Computed values

[derived from G0W0@r²SCAN] tetragonal PbB₂Se₄ (I422): theoretical E_g^dir (G0W0, no excitonic effects) = 3.04 eV